Computed values

Q: What does rSCAN give for TiNH [F4̄3m]?
A: The unit cell volume is 100.9 Å³ and the number of formula units Z is 4.